crystal & symmetry & functional & shear modulus [GPa] & Young's modulus [GPa] \\
\hline
Co2Fe4TeSe5 & Pm & r2SCAN & 14 & 33 \\